Formula	Symmetry	Case	Functional	Remark	Surface energy [J/m2]
Mn3Pd7	C2/m	(100) surface, 6.8 Å slab	HSE06	not the ground state; doubtful: it includes the strain energy of another functional's geometry	1.47
C4H8K2N4NiO10	P2_1/c	(11-1) surface, outermost layer O (out of CHON), subsurface a half layer of C2O2, H2O2, KHO2N, C, CHN (out of CHON) and KHO	r²SCAN+U+rVV10	-	0.43
cubic HfO2	Fm-3m	(331) surface, ending in O over Hf	r2SCAN	-	1.29
BaLu2O4	Fd-3m	(311) surface, outermost layer a half layer of Lu, subsurface 2 O	r2SCAN	-	1.05
Zr3Ti2Ag	P4/mmm	(110) surface, 6.5 Å slab	HSE06	doubtful: it includes the strain energy of another functional's geometry	1.66
Th6Pd16In7	Fm-3m	(111) surface	r2SCAN	-	1.23
cubic Laves phase EuPt2	-	(110) surface, outermost layer a half layer of Pt, subsurface EuPt	r2SCAN	-	1.49
Cu4ScAl3(SO4)8	C2/m	(100) surface	r2SCAN	-	0.38
Sr3Au2	R-3	(11-26) surface, outermost layer Sr2Au, subsurface Sr	r2SCAN	-	0.54
CaAu2In2	I4/mmm	(100) surface, 8.6 Å slab	r2SCAN	-	0.73
Al3W4N8	P6_3/mmc	(10-12) surface	r2SCAN	-	2.09
Pd8AuAl2	C2/m	(51-1) surface	r2SCAN	-	1.42